First-principles data

TlHg3O2F3 [C2, no. 5] was studied in r2SCAN+rVV10, where its unit cell volume equals 295.6 Å³, its number of atoms in the cell equals 18 and its volume per atom equals 16.42 Å³.
Within MACE-MPA-0 (machine-learned potential), TiSiO4 [P2, no. 3] is found to have a unit cell volume of 290.4 Å³, a number of atoms in the cell of 18 and a volume per atom of 16.13 Å³.
Within r2SCAN+rVV10, V5Co [P4/mmm, no. 123] is found to have a unit cell volume of 75.20 Å³ and a number of atoms in the cell of 6.
Within r2SCAN meta-GGA, Ti8VGe2 [C2/m, no. 12] is found to have a unit cell volume of 367.0 Å³, a number of atoms in the cell of 22 and a volume per atom of 16.68 Å³.
Within DFT (PBEsol), BaAg2PAs [I4mm, no. 107] is found to have a unit cell volume of 216.3 Å³ and a number of atoms in the cell of 10.
WCoNiPdSi8 [R3m, no. 160] was studied in r2SCAN+rVV10, where its unit cell volume (hexagonal axes) equals 508.5 Å³ and its number of atoms in the cell equals 36.
Within MEAM (force field), Co2Cu [P2/m] is found to have a unit cell volume of 68.84 Å³ and a number of formula units Z of 2.
TlIBr6 [R-3m, no. 166] was studied in mBEEF, where its unit cell volume (hexagonal axes) equals 990.2 Å³ and its number of atoms in the cell equals 24.
Within DFT (PBE), KSbF6 [Cmcm, no. 63] is found to have a unit cell volume (Z = 4) of 879.4 Å³.
LiMgFeCr2VO8 [C2/m, no. 12] was studied in r2SCAN meta-GGA, where its unit cell volume (Z = 4) equals 575.7 Å³.
Within revPBE+D3, D0a NbNi3 is found to have a unit cell volume (8 atoms) of 94.32 Å³ and a volume per atom of 11.79 Å³.
Cs2GaH4Cl [P4/mmm] was studied in HSE06 hybrid DFT, where its unit cell volume equals 219.6 Å³ and its number of formula units Z equals 1.
ZnC4H4Se4 [C2] was studied in DFT (PBEsol), where its unit cell volume (Z = 2) equals 473.4 Å³.
Within DFT (PBEsol), Sc4AsTe3 [Cmmm, no. 65] is found to have a unit cell volume (Z = 2) of 374.7 Å³.
Within DFT (PBE), K2TeBr6 [P4/mnc] is found to have a unit cell volume (Z = 2) of 659.7 Å³ and a volume per atom of 36.65 Å³.
AuAg2CuIn [R3m, no. 160] was studied in SevenNet-l3i5 (machine-learned potential), where its unit cell volume (hexagonal axes) equals 270.0 Å³ and its number of formula units Z equals 3.
Co3O2(TeO3) [P1] was studied in r2SCAN+U+rVV10, where its unit cell volume (72 atoms) equals 843.1 Å³ and its volume per atom equals 11.71 Å³.
Within r2SCAN+U, spinel MgFe2O4 is found to have a unit cell volume (Z = 8) of 607.0 Å³.
Cs4Rb2V2O7 [P21/c] was studied in PBE+U, where its unit cell volume (30 atoms) equals 723.9 Å³.
Ti2Mn4Pd2Au [I4/mmm, no. 139] was studied in r2SCAN meta-GGA, where its unit cell volume (Z = 2) equals 277.2 Å³.
Within r2SCAN meta-GGA, MnFe8Pt2Pd [Amm2] (remark: not the ground state) is found to have a unit cell volume (Z = 2) of 319.6 Å³.
Within r2SCAN meta-GGA, Cu5ScS4 [C2/m] is found to have a unit cell volume of 321.8 Å³, a number of atoms in the cell of 20 and a volume per atom of 16.09 Å³.
Within optB88-vdW, ZnO [F-43m] is found to have a unit cell volume of 97.42 Å³ and a number of formula units Z of 4.
Within DFT-LDA, SnGe [I-4m2] is found to have a unit cell volume (4 atoms) of 88.23 Å³ and a volume per atom of 22.06 Å³.
Within r2SCAN meta-GGA, DyGa3 [Pm-3m, no. 221] is found to have a unit cell volume (Z = 1) of 75.76 Å³.
WMoIrPt [Pmm2] was studied in DFT (PBE), where its unit cell volume equals 60.95 Å³ and its number of formula units Z equals 1.
Within PET-OMAD-S+D3(BJ) (machine-learned potential), ScAlN2 [R-3m] is found to have a unit cell volume (hexagonal axes) of 114.0 Å³ and a number of formula units Z of 3.
SbAsO4 [P21/m, no. 11] was studied in rev-vdW-DF2, where its unit cell volume (Z = 2) equals 178.0 Å³.
K2PbPuBr8 [P2/m, no. 10] was studied in r2SCAN+rVV10, where its unit cell volume equals 446.0 Å³ and its number of atoms in the cell equals 12.
Na2Li2ZrSO3 [Cm, no. 8] was studied in DFT (PBEsol), where its unit cell volume (18 atoms) equals 240.0 Å³.
Within DFT (PBE), YLuAl2O6 [R32, no. 155] is found to have a unit cell volume (hexagonal axes, 30 atoms) of 306.1 Å³ and a volume per atom of 10.20 Å³.
Within DFT-LDA, SnS2 [P21/c, no. 14] is found to have a unit cell volume of 303.4 Å³ and a number of atoms in the cell of 12.